DFT results

According to r²SCAN, hexagonal BiHf4SbAs2 (space group P-6m2, no. 187) has a N(E_F) including spin-orbit coupling of 0.22 per eV per atom.

According to r²SCAN, monoclinic Zn3Ta4Sc2C3 (space group C2/c, no. 15) has a N(E_F) including spin-orbit coupling of 0.40 per eV per atom and an E_coh with spin-orbit coupling of 6.03 eV atom⁻¹.

At the r²SCAN level, orthorhombic In2AuPd5 (space group Pbam, no. 55) shows a N(E_F) including spin-orbit coupling of 0.35 per eV per atom.

At the r²SCAN level, YbCd3O4 (space group Cmmm) shows a N(E_F) including spin-orbit coupling of 0.65 per eV per atom.

At the r²SCAN level, CaLaMg4Ir2 (space group Amm2) shows a N(E_F) including spin-orbit coupling of 0.50 per eV per atom and an E_coh with spin-orbit coupling of 3.61 eV atom⁻¹.

According to r2SCAN+rVV10, monoclinic WTe2 (space group C2/m, no. 12) has a N(E_F) including spin-orbit coupling of 0.13 per eV per atom.

According to r²SCAN, tetragonal Al2Ir2Sc (space group P4/mbm, no. 127) has a N(E_F) including spin-orbit coupling of 0.45 per eV per atom and an E_coh with spin-orbit coupling of 5.71 eV atom⁻¹.

At the r²SCAN level, FeSi-type ZrSb shows a N(E_F) including spin-orbit coupling of 0.43 per eV per atom.

According to r²SCAN, tetragonal ZnPt2Ni (space group I4/mmm, no. 139) has a N(E_F) including spin-orbit coupling of 0.64 per eV per atom and an E_coh with spin-orbit coupling of 4.44 eV atom⁻¹.

According to r²SCAN, tetragonal Sn4GaAg3Ca2 (space group P-4m2, no. 115) has a N(E_F) including spin-orbit coupling of 0.22 per eV per atom.

According to r²SCAN, hexagonal Zn2PtMg3Y3 (space group P-62m, no. 189) has a N(E_F) including spin-orbit coupling of 1.03 per eV per atom and an E_coh with spin-orbit coupling of 3.35 eV atom⁻¹.

According to r²SCAN, tetragonal PtIrLaP2 (space group P4/nmm, no. 129) has a N(E_F) including spin-orbit coupling of 0.37 per eV per atom and an E_coh with spin-orbit coupling of 5.59 eV atom⁻¹.